First-principles data

AuCu3Ge (Cmcm); r²SCAN; mean Cu Bader volume 11.7 Å³; mean Au Bader volume 18.9 Å³; mean Ge Bader volume 14.8 Å³
VFe2Se4 (Cm); r²SCAN+rVV10; mean Fe Bader volume 11.7 Å³; mean V Bader volume 10.7 Å³; mean Se Bader volume 28.4 Å³
In3Sc7 (Immm); r²SCAN; mean Sc Bader volume 15.8 Å³; mean In Bader volume 39.7 Å³
RbLiWS4 (P21/m); r²SCAN+rVV10; mean Rb Bader volume 28.4 Å³; mean Li Bader volume 3.9 Å³; mean W Bader volume 15.0 Å³; mean S Bader volume 34.6 Å³
ScSbTe3 (Pnma); r²SCAN+rVV10; mean Sc Bader volume 11.8 Å³; mean Sb Bader volume 28.8 Å³; mean Te Bader volume 40.5 Å³
Na2CoCO7S (P2_1); r²SCAN+U; mean Na Bader volume 8.8 Å³; mean Co Bader volume 9.8 Å³; mean C Bader volume 3.5 Å³; mean S Bader volume 3.5 Å³; mean O Bader volume 16.4 Å³
MnBaH2Cl8 (C2/m); r²SCAN+U+rVV10; mean Ba Bader volume 28.4 Å³; mean Mn Bader volume 8.3 Å³; mean H Bader volume 2.7 Å³; mean Cl Bader volume 28.9 Å³
C5H7ClNO4PZn (P2_1/c); r²SCAN+rVV10; mean Cl Bader volume 33.7 Å³
PbPdCa (P-62m); r²SCAN; mean Ca Bader volume 13.9 Å³; mean Pd Bader volume 26.1 Å³; mean Pb Bader volume 29.7 Å³
CoVTi2 (P4/mmm); r²SCAN; mean Ti Bader volume 11.3 Å³; mean V Bader volume 17.2 Å³; mean Co Bader volume 18.2 Å³
Y4PTeS2 (P2/m); r²SCAN; mean Y Bader volume 15.8 Å³; mean P Bader volume 31.2 Å³; mean Te Bader volume 37.3 Å³; mean S Bader volume 28.6 Å³
AgLi2Br3 (Imm2); r²SCAN+rVV10; mean Li Bader volume 3.8 Å³; mean Ag Bader volume 24.9 Å³; mean Br Bader volume 41.0 Å³
BiCuBaSb (P4/nmm); r²SCAN+rVV10; mean Ba Bader volume 28.1 Å³; mean Cu Bader volume 15.9 Å³; mean Bi Bader volume 40.0 Å³; mean Sb Bader volume 34.2 Å³
CoZn2O4 (P4_122); r²SCAN+U; mean Zn Bader volume 9.5 Å³; mean Co Bader volume 6.7 Å³; mean O Bader volume 11.2 Å³
Ag3Na2KCl6 (C2/m); r²SCAN+rVV10; mean K Bader volume 18.6 Å³; mean Na Bader volume 9.3 Å³; mean Ag Bader volume 19.8 Å³; mean Cl Bader volume 28.9 Å³
Rh2Ba3 (R-3); r²SCAN; mean Ba Bader volume 31.6 Å³; mean Rh Bader volume 33.7 Å³
Ga2InRbBr8 (P-3); r²SCAN+rVV10; mean Rb Bader volume 32.0 Å³; mean In Bader volume 33.0 Å³; mean Ga Bader volume 12.7 Å³; mean Br Bader volume 39.5 Å³
NiScB4 (Pbam); r²SCAN; mean Sc Bader volume 9.2 Å³; mean Ni Bader volume 9.5 Å³; mean B Bader volume 8.4 Å³
Ir4CoLa2As3 (P-4m2); r²SCAN; mean La Bader volume 19.8 Å³; mean Co Bader volume 12.1 Å³; mean Ir Bader volume 20.6 Å³; mean As Bader volume 16.2 Å³
CuP4S3Br (P-1); r²SCAN+rVV10; mean Cu Bader volume 14.5 Å³; mean P Bader volume 19.3 Å³; mean S Bader volume 28.1 Å³; mean Br Bader volume 32.1 Å³
Cr2Ca6N6H (R-3); r²SCAN; mean Ca Bader volume 12.6 Å³; mean Cr Bader volume 10.4 Å³; mean N Bader volume 17.1 Å³; mean H Bader volume 14.3 Å³
TiCr3Mg2S8 (R-3m); r²SCAN; mean Mg Bader volume 6.4 Å³; mean Cr Bader volume 9.9 Å³; mean Ti Bader volume 9.6 Å³; mean S Bader volume 27.0 Å³
PdScSi (Pnma); r²SCAN; mean Sc Bader volume 10.9 Å³; mean Pd Bader volume 20.8 Å³; mean Si Bader volume 17.8 Å³
CsBa2PaS5 (Immm); r²SCAN+rVV10; mean Cs Bader volume 40.8 Å³; mean Ba Bader volume 28.6 Å³; mean Pa Bader volume 18.2 Å³; mean S Bader volume 35.2 Å³
Au4SrBa4 (C2/m); r²SCAN; mean Ba Bader volume 38.6 Å³; mean Sr Bader volume 21.6 Å³; mean Au Bader volume 46.0 Å³
CdTe (Pbca); r²SCAN+rVV10; mean Cd Bader volume 24.6 Å³; mean Te Bader volume 45.2 Å³
Zr5Hf (Cmmm); r²SCAN; mean Hf Bader volume 26.8 Å³; mean Zr Bader volume 22.4 Å³
Ga4NbO8 (C2/m); r²SCAN; mean Ga Bader volume 7.9 Å³; mean Nb Bader volume 10.3 Å³; mean O Bader volume 13.4 Å³
AlLa4Si (R3m); r²SCAN; mean La Bader volume 30.5 Å³; mean Al Bader volume 31.8 Å³; mean Si Bader volume 33.0 Å³
Sr2MgMoN4 (Pmmn); r²SCAN; mean Sr Bader volume 18.0 Å³; mean Mg Bader volume 5.7 Å³; mean Mo Bader volume 12.1 Å³; mean N Bader volume 18.8 Å³
Ti6PtN4 (Cmcm); r²SCAN; mean Pt Bader volume 24.9 Å³; mean Ti Bader volume 9.0 Å³; mean N Bader volume 11.7 Å³
AgRhBa3 (P2_1/m); r²SCAN; mean Ba Bader volume 36.7 Å³; mean Rh Bader volume 39.0 Å³; mean Ag Bader volume 50.7 Å³